DFT (r2SCAN) predicts that NaTe3 (space group P-3c1) has a density of 5.09 g/cm³, an energy above competing phases of -42 meV/atom and a cohesive energy of 2.45 eV/atom.

DFT (r2SCAN) predicts that KPaO3 (space group Pm-3m) has a density of 6.39 g/cm³ and a cohesive energy of 6.52 eV/atom.